Computed values

| crystal | symmetry | case | method | result | experiment |
|---|---|---|---|---|---|
| manganese cobalt platinum boride Mn2Co8Pt10B | R-3m | (0001) face | DFT (r2SCAN) | surface energy per unit area 1.43 J/m² | - |
| C2H4O2N2 | P2_1/c | - | r2SCAN+rVV10 | occupation n_2p per N atom 3.7; centroid of the occupied N 2p PDOS (E_VBM = 0) -6.58 eV | - |
| Xe | Im-3m | - | revPBE0 | theoretical E_gap 8.35 eV | Xe (solid): band gap 9.3 eV (at normal density) |
| potassium terbium sulfide KTbS2 | R-3m | (11-20) face, film 4.0 angstroms in thickness | DFT (PBEsol) | surface EA 3.68 eV | - |
| scandium rhodium germanide Sc4Rh7Ge6 | Im-3m | - | DFT (r2SCAN) | real part of the dielectric function at 633 nm 5.8; imaginary part of the dielectric constant at a wavelength of 633 nm 28 | - |
| Ag3Al | I4/mmm | - | DFT (PBEsol) | N(E) within ~0.2 eV of E_F 0.313 states/eV per atom; mean Fermi speed 11.09 10⁵ m/s; orientationally averaged unscreened plasma frequency 8.398 eV; unscreened plasma energy in the basal plane 8.633 eV; c-axis unscreened plasma energy 7.907 eV; orientationally averaged ρλ figure of merit 8.638 10⁻¹⁶ Ω m² | - |
| Ra2LuMoO6 | Fm-3m | (110) surface, 8.9 Å film | DFT (r2SCAN) | theoretical E_gap 0.00 eV | - |
| SbF3 | Ama2 | under an applied pressure of 1 GPa | PET-OMAD-S+D3(BJ) (machine-learned potential) | lowest zone-center optical phonon frequency (negative if imaginary) 73.65 cm⁻¹ | - |
| rhombohedral LiTaO3 | - | cobalt hopping between interstitial positions, +1 charge state, unpaired electrons: 2 | DFT (r2SCAN) | 2D migration barrier in the (0 0 1) plane 1.15 eV; upper bound on the 3D migration barrier 1.53 eV | - |
| Ag2GeTeS2 | Imm2 | - | r2SCAN+rVV10 | shear elastic modulus 12.4 GPa; Young's modulus of elasticity 34.7 GPa; transverse contraction ratio 0.40; mass density 5.35 g/cm^3; bulk modulus 56.4 GPa; universal anisotropy index A^U 1.5 | - |
| α-quartz SiO2 | - | argon hopping between interstitial positions, neutral | DFT (r2SCAN) | energy barrier for migration along [0 0 1] 0.15 eV; upper bound on the 3D migration barrier 1.03 eV | - |
| BaPtAuAl5 | Imm2 | (011) surface, ending in Al over Pt | DFT (r2SCAN) | workfunction 4.39 eV | - |
| intermetallic Pd5Pb7 | I4mm | keeping the Pd5Sn7 lattice | DFT (PBEsol) | N(E) within ~0.4 eV of E_F 0.423 states/eV per atom | - |
| EuSe2 | I4/mcm | - | LAK | E_f -1.46 eV atom⁻¹ | - |
| NaAg2SbS4 | I-42m | - | r2SCAN+rVV10 | zz component of the Na electric-field-gradient tensor in its principal axis system 1.04 ×10²¹ V/m²; EFG asymmetry parameter η at the Na site 0.00; absolute value of the nuclear quadrupole coupling constant of sodium 2.62 MHz; Na NQR frequency ν_NQR (highest line) 1.31 MHz; zz component of the Ag electric-field-gradient tensor in its principal axis system 2.70 ×10²¹ V/m²; EFG asymmetry parameter η at the Ag site 0.00 | - |
| TlBa2YCu2O7 | P4/mmm | - | DFT (r2SCAN) | formation energy relative to the convex hull 0.0 meV per atom; cohesive energy (E_coh) 4.98 eV atom⁻¹; mass density 7.21 g/cm^3; formation energy with SOC -2.059 eV atom⁻¹ | - |